DFT results

Sr₂H₄SeS₃ (space group Cm, No. 8) by HSE06+D3(BJ) => computed direct gap E_g,dir 4.415 eV
TbFeB₄(101) (space group Pbam, No. 55) by DFT-r2SCAN => surface energy σ 2.50 J m⁻²
Te2SO7 (space group Pmn21), V on Te's site by DFT-HSE06 => donor level (+1/0) above E_v 1.45 eV, donor level (+1/0) below E_c 3.50 eV, acceptor level (0/-1) above E_v 2.09 eV, acceptor level (0/-1) below E_c 2.86 eV
Sc₃GeN (space group P4/mbm, No. 127) by DFT-r2SCAN => enthalpy of formation -1.30 eV/atom